Calculated properties

We ran r2SCAN meta-GGA on hexagonal ScMnGa (P-62m, hexagonal) and found that its magnetic moment per formula unit is 0.00 μB.

We ran r2SCAN+rVV10 on Mg2Hf3Se8 (P213) and found that its net moment is 0.00 μB per formula unit.

We ran r2SCAN meta-GGA on rhombohedral Ba2MgC6O6N6 (R-3, rhombohedral) and found that its total spin moment is 0.00 μB/formula unit.

We ran r2SCAN+rVV10 on tetragonal thallium gallium selenide (TlGaSe2) (I4/mcm, tetragonal) and found that its total magnetic moment is 0.00 μB per formula unit.

We ran PBEsol+SOC on cubic UAu4Al (F-43m, cubic) (remark: another spin order may be lower) and found that its net moment is 2.39 μB/formula unit.

When fluorite americium(IV) oxide is calculated with PBEsol+SOC, the net moment is 4.66 μB/formula unit.

When LiY7SnSi7 (Pmmn) is calculated with r2SCAN meta-GGA, the total spin moment per formula unit is 0.00 μB.

We ran r2SCAN meta-GGA on rhombohedral Ca2AsI (R-3m, rhombohedral) and found that its net moment per formula unit is 0.00 μB.

When MgIn2I4 (P42/mbc) is calculated with r2SCAN meta-GGA, the total magnetic moment is 0.00 μB per formula unit.

We ran r2SCAN meta-GGA on rhombohedral ScHf2N2S2 (R-3m, rhombohedral) and found that its total magnetic moment is 0.00 μB per formula unit.

When Na2Co2C2O7 (Cc) is calculated with PBE+U, the magnetic moment per formula unit is 0.00 μB.

We ran r2SCAN+rVV10 on monoclinic Cu2Zn3S4 (C2, monoclinic) and found that its net moment per formula unit is 0.00 μB.